Calculated properties

When glassy 88.3ZnO–11.7In2O3 (mol%) is calculated with r2SCAN+rVV10 (remark: a learned potential made the glass), the average In Born effective charge Z* is 3.14 e, the average O Born effective charge Z* is -2.10 e and the average Zn Born effective charge Z* is 2.10 e.
When glassy 50PbO–50ZrO2 (mol%) is calculated with r2SCAN+rVV10 (remark: a learned potential made the glass), the average O Born effective charge Z* is -2.64 e, the average Pb Born effective charge Z* is 2.94 e and the average Zr Born effective charge Z* is 5.02 e.
When glassy 65.4SnO2–23.5Ga2O3–11.1ZnO (mol%) is calculated with r2SCAN+rVV10 (remark: a learned potential made the glass), the average Ga Born effective charge Z* is 3.10 e, the average O Born effective charge Z* is -2.05 e, the average Sn Born effective charge Z* is 4.05 e and the average Zn Born effective charge Z* is 2.25 e.
We ran r2SCAN+rVV10 on amorphous In70Hf30 oxide (remark: a learned potential made the glass) and found that its average Hf Born effective charge Z* is 4.91 e, its average In Born effective charge Z* is 3.33 e and its average O Born effective charge Z* is -2.30 e.
When amorphous Si94Ge6 oxide is calculated with r2SCAN+rVV10 (remark: a learned potential made the glass; the cells have voids), the average Ge Born effective charge Z* is 3.11 e, the average O Born effective charge Z* is -1.59 e and the average Si Born effective charge Z* is 3.19 e.
We ran r2SCAN+rVV10 on amorphous Si70Al13Zr9Y8 oxynitride with 38% N (remark: a learned potential made the glass) and found that its average Al Born effective charge Z* is 2.86 e, its average N Born effective charge Z* is -2.32 e, its average O Born effective charge Z* is -1.98 e, its average Si Born effective charge Z* is 3.27 e, its average Y Born effective charge Z* is 3.71 e and its average Zr Born effective charge Z* is 4.46 e.
We ran r2SCAN+rVV10 on amorphous Zr64Al17Hf14La5 oxynitride with 38% N (remark: a learned potential made the glass) and found that its average Al Born effective charge Z* is 2.89 e, its average Hf Born effective charge Z* is 4.80 e, its average La Born effective charge Z* is 4.35 e, its average N Born effective charge Z* is -3.20 e, its average O Born effective charge Z* is -2.65 e and its average Zr Born effective charge Z* is 4.94 e.
When glassy 45BaO–18.3B2O3–36.7SiO2 (mol%) is calculated with r2SCAN+rVV10 (remark: a learned potential made the glass), the average B Born effective charge Z* is 2.10 e, the average Ba Born effective charge Z* is 2.63 e, the average O Born effective charge Z* is -1.77 e and the average Si Born effective charge Z* is 3.07 e.